Simulation summary

a film of tetragonal NbAs(101) on orthorhombic YF3(010) was studied in r2SCAN+rVV10, where its shortest distance across equals 2.12 Å and its interface dipole equals 0.556 eV.
Within r2SCAN+rVV10, P63/mmc Nd(0001) on Fm-3m RbBr(100) is found to have a shortest distance across of 3.19 Å and an interface dipole of 1.95 eV.
Within r2SCAN+rVV10, I4/mcm Mo5Si3(110) on Cmc21 BaMgF4(010) is found to have a shortest distance across of 2.17 Å and an interface dipole of 1.26 eV.
a film of cubic TaC(100) on pyrite-type PtAs2(100) was studied in r2SCAN+rVV10, where its shortest distance across equals 2.67 Å and its interface dipole equals -1.59 eV.